Compound  Space group  Method  Remark  Total spin moment per formula unit [μB]
TaFeNi$_{2}$  No. 38  DFT (r2SCAN)  another spin order may be lower  1.48